Q: What does DFT (r2SCAN) give for Ca2BiAlO6 (space group P21/c) (at 300 K)?
A: The ω at 50% κ$_{ph}$ accumulation is 64 1/cm and the ω at 90% κ$_{ph}$ accumulation is 216 1/cm.

Q: What does r2SCAN+rVV10 give for BaAu2SiSe3S (space group P1) (at 300 K)?
A: The ω at 50% κ$_{ph}$ accumulation is 26 1/cm and the ω at 90% κ$_{ph}$ accumulation is 66 1/cm.

Q: What does r2SCAN+rVV10 give for Ba$_{6}$PtS$_{5}$ (space group #12) (at 300 kelvin)?
A: The ω at 50% κ$_{ph}$ accumulation is 30 1/cm and the ω at 90% κ$_{ph}$ accumulation is 89 1/cm.

Task: estimate the DFT (r2SCAN) result for TbMoO4Cl (space group C2/m) (at 300 K).
Answer: ω at 50% κ$_{ph}$ accumulation 44 1/cm and ω at 90% κ$_{ph}$ accumulation 194 1/cm

Task: estimate the DFT (r2SCAN) result for MgScGaO$_{4}$ (space group #74) (at 300 kelvin).
Answer: ω at 50% κ$_{ph}$ accumulation 83 1/cm and ω at 90% κ$_{ph}$ accumulation 223 1/cm

Q: What does r2SCAN+rVV10 give for GeTeSe (space group #11) (at 600 kelvin)?
A: The ω at 50% κ$_{ph}$ accumulation is 36 1/cm and the ω at 90% κ$_{ph}$ accumulation is 100 1/cm.

Q: What does r2SCAN+rVV10 give for BaAu2SnS4 (space group C2221) (at 600 K)?
A: The ω at 50% κ$_{ph}$ accumulation is 26 1/cm and the ω at 90% κ$_{ph}$ accumulation is 63 1/cm.

Task: estimate the r2SCAN+U result for manganese dioxide (space group #87) (at 300 kelvin).
Answer: ω at 50% κ$_{ph}$ accumulation 102 1/cm and ω at 90% κ$_{ph}$ accumulation 259 1/cm